First-principles data

At the r2SCAN+rVV10 level, the (010) molybdenum(VI) oxide surface [Pc] (terminated by O over a half layer of O and O) shows a specific surface energy of 0.52 J/m². According to r2SCAN with HSE06 band edges, interstitial O (O_i) in VTaO5 [P21/c] has a zero-phonon line (ZPL) for electron capture at q = +1 of 2.04 eV, a reorganization energy for electron capture by the q = +1 defect of 1.36 eV, a mean energy of the phonons coupled to electron capture by a center of charge +1 of 64 meV and a classical electron capture barrier for charge state +1 of 0.08 eV. According to r2SCAN+rVV10, InCu2KCl6 [R-3] has an effective mass of electrons in the (001) plane of 0.48 mₑ and a conduction-band effective mass along c of 0.96 mₑ. At the LDA level, Al5Ru6Ta [C2/m] shows an electronic density of states near the Fermi level (within about 0.4 eV) of 0.656 states/eV per atom. According to r2SCAN, TiZr2N2 [C2/m] has a crystallographic density Dx of 6.36 g/cm³, an energy above the convex hull of competing phases of 9 meV atom⁻¹, a cohesive energy of 6.77 eV/atom and a D(EF) of 0.35 per eV per atom. At the HSE06+D3 level, CuAs2O6 [P-1] (uniaxial strain ε = -0.8% along [010]) shows a maximum local spin moment of 0.723 Bohr magnetons, an energy difference ΔE with respect to the unstrained lattice of 0.476 meV atom⁻¹ and an axial stress under uniaxial loading (tensile positive) of -1.167 GPa. According to r2SCAN, La4AuIn3 [P4/mmm] (remark: metallic, and in good metals electrons carry most of the heat) has a B/G ratio of 2.64, a longitudinal sound velocity of 3.25 km/s, a shear sound velocity of 1.63 km/s, an average elastic wave velocity vm of 1.83 km/s, a Debye temperature of 175 K and a glass limit of κ_lat of 0.38 W/m-K. According to r2SCAN, Sn4Cu2Ag [C2/m] has a crystallographic density Dx of 7.981 g/cm³, a mean nearest-neighbour distance of 2.777 angstrom, a cell parameter a of 12.93 angstrom, a lattice constant b of 4.276 angstrom, a c of 5.576 angstrom and a cell angle beta (conventional cell) of 106.6 °. At the r2SCAN+rVV10 level, a cubic indium phosphide (100)/tetragonal AlGaAs2(001) [zincblende (100)] junction, coincidence cell 4 (remark: not checked against measurements) shows a barrier height for holes going from InP to AlGaAs2 of -0.17 eV and a barrier height for electrons going from AlGaAs2 to InP of -0.49 eV. At the r2SCAN level, Y2RuIr3Si4 [P-4m2] shows a bulk modulus B of 188 GPa. At the r2SCAN with HSE06 band edges level, interstitial Mo (Mo_i) in MoTeO6 [R-3] (remark: further charges may be stable) shows an unpaired electron count at charge +6 of 0.00, an unpaired electron count at charge +5 of 1, an unpaired electron count at charge +4 of 0.00 and an unpaired electron count at charge +2 of 0.00. At the r2SCAN+U+rVV10 level, FeCdCl4 [I-4] shows a volume of 26.8 Å³ per atom.